Computed values

glassy Al2HfO5, sulfur atom occupying an oxygen site; HSE06 (remark: this method failed its lab check; a learned potential made the glass); std. dev. of the +2/+1 charge transition level (above VBM, over sites): 0.27 eV; std. dev. of the +1/0 charge transition level (above VBM, over sites): 0.55 eV; std. dev. of the +2/0 charge transition level (above VBM, over sites): 0.35 eV
K3SiF7 in #127, conduction-band electrons; r2SCAN with spin–orbit coupling; maximum PF/τ at room temperature: 3.1 ×10¹⁰ W/(m K² s); maximum PF/τ at 600 K: 8.7 ×10¹⁰ W/(m K² s); maximum PF/τ at 900 K: 16 ×10¹⁰ W/(m K² s)
HfZr2C3 in #156, (0001) in-plane biaxial strain of -1.6%; HSE06; lowest Γ-point phonon frequency excluding acoustic modes (imaginary reported as negative): 66.63 1/cm
Sc2AsS in #194, (10-11) facet; r²SCAN; γ_surf: 1.11 J/m2
BiIn2RuO8 in #65; r²SCAN; energy above the convex hull: 42 meV per atom; atomization energy per atom: 4.34 eV atom⁻¹; volumetric mass density: 7.33 g/cc; ΔEf with SOC: -1.288 eV atom⁻¹
Y2Co3Ni in #166; r²SCAN; site-resolved magnetic moment (Y): -0.24 μ_B; site-resolved magnetic moment (Co): 1.57 μ_B; site-resolved magnetic moment (Ni): -0.17 μ_B
Y2Fe2Rh2IrB4 in Fmmm; r2SCAN with spin–orbit coupling; μ_orb of Fe (spins ∥ a): 0.014 μ_B; Fe orbital moment for magnetization along the c axis: 0.025 μ_B
Co2Ni13 in P-1; r²SCAN; elastic stiffness constant C11: 394 GPa; elastic stiffness constant C12: 118 GPa; elastic stiffness constant C13: 149 GPa; elastic stiffness constant C22: 421 GPa; elastic stiffness constant C23: 120 GPa; elastic stiffness constant C33: 389 GPa
Ca2HfSnO6 in #14, temp. 600 K; r²SCAN; frequency ω at which the normalized cumulative κL reaches 50%: 67 1/cm; frequency ω at which the normalized cumulative κL reaches 90%: 258 1/cm
Pb2(VO)3(SeO3)5 in #62; HSE06+D3; calculated energy band gap: 3.90 eV [measured: Pb2(VO)3(SeO3)5 (orthorhombic): band gap 3.14 eV]
Ba2Zr7O16 in #148; r²SCAN; energy above the convex hull: 34 meV per atom; atomization energy per atom: 7.22 eV atom⁻¹; volumetric mass density: 5.89 g/cc
ordered RbBr0.5Cl0.5 in #166; r2SCAN+rVV10; volume per atom: 37.5 A^3/atom
Ag4Zn2InGa in Cmmm; HSE06; lowest Γ-point phonon frequency excluding acoustic modes (imaginary reported as negative): 35.70 1/cm
TiFeP in #189; r²SCAN; bulk modulus B: 185 GPa
Sr3Hf2VO9 in C2/m; r2SCAN+U; G-modulus: 102 GPa; Young's modulus E: 255 GPa; Poisson ratio: 0.25; volumetric mass density: 6.90 g/cc; bulk modulus −V(∂P/∂V): 172 GPa; universal anisotropy index A^U: 0.14
Sr5Ir3O12 in P-62m; r²SCAN (remark: without LO-TO splitting); highest Γ-point phonon frequency: 652 1/cm
Sc4B2SbTe in #187; PBEsol; density of states within about 0.2 eV of the Fermi energy: 0.774 states/eV per atom
Mg(NH3)2Cl2 in #12, praseodymium atom occupying a magnesium lattice site; r2SCAN+rVV10 with HSE06 band edges (remark: The perfect crystal gains by a distortion that a defect or a carrier set off in another calculation, so it is probably unstable at 0 K, and these numbers are for the undistorted form); E_ZPL (hole capture, initial charge 0): 5.08 eV; Franck–Condon shift for hole capture at charge 0: 0.78 eV; mean phonon energy ħω for hole capture at q = 0: 63 meV; emission peak energy for radiative hole capture in charge state 0: 4.29 eV
Na8UO6 in R-3, at 600 K; r2SCAN+rVV10; phonon frequency below which 50% of the heat is carried for a grain size of 100 nm: 47 1/cm; phonon frequency below which 90% of the heat is carried for a grain size of 100 nm: 138 1/cm
ordered In1.5Ga0.5O3 in #148, p-type carriers; r2SCAN with spin–orbit coupling; thermopower at room temperature for a doping level of 1e+18 cm⁻³: 767 μV K⁻¹; thermopower at room temperature for a doping level of 1e+19 cm⁻³: 569 μV K⁻¹; thermopower at room temperature for a doping level of 1e+20 cm⁻³: 370 μV K⁻¹; thermopower at room temperature for a doping level of 1e+21 cm⁻³: 168 μV K⁻¹
BaC2S2O6F6 in #15; r2SCAN+rVV10; ω_max: 1337 1/cm; highest zone-center longitudinal optical phonon frequency: 1337 1/cm; mean phonon frequency: 507 1/cm; Debye temperature from the first moment of the phonon density of states: 972 K; max. phononic bandgap width: 244 1/cm; vibrational zero-point energy: 94.2 meV per atom
Sc3InS6 in #146, scandium vacancy defect, 3a site (0, 0, 0), most favorable growth conditions for the defect; r2SCAN with HSE06 band edges (remark: further charges may be stable); charge-state +3 formation energy (EF at the VB maximum): 0.19 eV; charge-state +2 formation energy (EF at the VB maximum): 0.83 eV; charge-state +1 formation energy (EF at the VB maximum): 1.37 eV; charge-state -1 formation energy (EF at the VB maximum): 3.82 eV; charge-state -3 formation energy (EF at the VB maximum): 5.54 eV
BaGeO3 in #148, (11-20) biaxial strain, ε∥ = +1%, ε⊥ = 0; HSE06; calculated Eg^dir: 5.237 eV
La2RuAg in P2/m; r²SCAN; bulk modulus B: 59 GPa